PBE gives Ga$_3$Sc$_2$Y$_3$ [P6$_3$/mcm] a volume of the conventional unit cell (Z = 2) of 383.5 Å³.
r2SCAN+rVV10 gives ZrEuSiO$_5$ [C2/c] a unit-cell volume (32 atoms) of 423.7 Å³ and a volume per atom of 13.24 Å³.
r2SCAN predicts that Ga$_2$ZnO$_4$ spinel has a unit cell volume of 580.7 Å³ and a number of formula units Z of 8.
r2SCAN gives Hg$_2$MgEr [Fm-3m] a unit cell volume (16 atoms) of 353.0 Å³.
r2SCAN+rVV10 predicts that Tl2Se3(PF6)2 [P-1] has a volume of the conventional unit cell (38 atoms) of 660.8 Å³ and a volume per atom of 17.39 Å³.
vdW-DF2 predicts that ordered SnSe$_{0.8}$Te$_{0.2}$ [Immm] has a cell volume of 657.0 Å³ and a number of atoms in the cell of 20.
PET-OMat-S (machine-learned potential) predicts that NaGe$_6$ [Cmcm] has a volume of the unit cell (28 atoms) of 658.0 Å³ and a volume per atom of 23.50 Å³.
PET-MAD-S 1.6 (machine-learned potential) predicts that AgScCs$_2$H$_6$ [Fm-3m] has a volume of the unit cell (40 atoms) of 655.6 Å³.